Calculated properties

According to SevenNet-l3i5 (machine-learned potential), a neutral Sr vacancy (site 3 of 3) in BaSr7Ti8O24 (space group Pm-3m) (40-atom cell, from the pure elements) has a formation energy of 8.20 eV.
At the r2SCAN meta-GGA level, a neutral missing O atom (next to 1 As and 1 Fe) in H$_{2}$CuFe$_{2}$As$_{2}$O$_{10}$ (space group P$\bar{1}$) (34-atom supercell, referenced to the pure elements) (remark: not the ground state) shows a formation energy of 2.49 eV.
According to AM05, a neutral missing Ni atom in LiZrNiIn (space group F$\bar{4}$3m) (32-atom supercell, referenced to the pure elements) (remark: doubtful: it includes the strain energy of another functional's geometry) has a formation energy of 2.66 eV.
At the r2SCAN meta-GGA level, a neutral Pd vacancy in NbPdSi (space group Pnma) (Pd-rich) shows a formation energy of 2.00 eV.
At the r²SCAN+rVV10 level, a neutral missing Ge atom in Bi$_{2}$GeS$_{4}$ (space group R$\bar{3}$m) (Ge-rich regime) shows a formation energy of 1.02 eV.
At the r2SCAN meta-GGA level, a neutral missing Cd atom in CdSn$_{2}$S$_{3}$ (space group Imm2) (30-atom supercell, referenced to the pure elements) (remark: doubtful: it includes the strain energy of another functional's geometry) shows a formation energy of 1.81 eV.
At the r²SCAN+SOC level, a neutral missing Te atom (site 3 of 4) in SnGe$_{5}$Te$_{6}$ (space group Pm) (24-atom supercell, referenced to the pure elements) (remark: doubtful: it includes the strain energy of another functional's geometry) shows a formation energy of 1.66 eV.
According to MACE-MPA-0 (machine-learned potential), a neutral missing Co atom (next to 6 Co, 4 Pt and 2 Rh) in RhCo$_{5}$Pt$_{2}$ (space group I4/mmm) (32-atom supercell, referenced to the pure elements) has a formation energy of 1.42 eV.
At the MACE-MPA-0 (machine-learned potential) level, a neutral Ni vacancy (site 1 of 2) in Ti6Ni7Al16 (space group Fm-3m) (29-atom cell, from the pure elements) shows a formation energy of 1.91 eV.
According to DFT-LDA, a neutral missing Sn atom (site 1 of 3) in Sn$_{3}$Ge$_{3}$Si$_{8}$ (space group R3m) (42-atom supercell, referenced to the pure elements) (remark: doubtful: it includes the strain energy of another functional's geometry) has a formation energy of 2.51 eV.
According to r2SCAN meta-GGA, a neutral missing Ir atom in Ir$_{3}$Si (space group I4/mcm) (Wyckoff 4a, (x, y, z) = (0, 0, 0.25), Ir-rich chemical potentials) has a formation energy of 1.39 eV.
According to MACE-MPA-0+D3(BJ) (machine-learned potential), a neutral Zn vacancy in LiZnCl3 (space group C2/m) (30-atom cell, from the pure elements) has a formation energy of 5.12 eV.
At the r²SCAN+rVV10 level, a neutral missing Mo atom in 2H-molybdenum disulfide (space group P6$_{3}$/mmc) (Mo-rich regime) shows a formation energy of 7.37 eV.
According to MACE-MPA-0+D3(BJ) (machine-learned potential), a neutral Cd vacancy (site 5 of 6) in Cd6SSe3Te2 (space group Pm) (24-atom cell, from the pure elements) has a formation energy of 2.29 eV.
At the r2SCAN meta-GGA level, neutral antisite Sb on the Cu sublattice in PdCu$_{4}$Sb (space group F$\bar{4}$3m) (24-atom supercell, referenced to the pure elements) shows a formation energy of 0.55 eV.
According to optB88-vdW, neutral antisite Sn on the Ge sublattice (next to 3 Ge and 1 Sn) in SnSiGe$_{2}$ (space group Pm) (32-atom supercell, referenced to the pure elements) (remark: doubtful: it includes the strain energy of another functional's geometry) has a formation energy of 0.22 eV.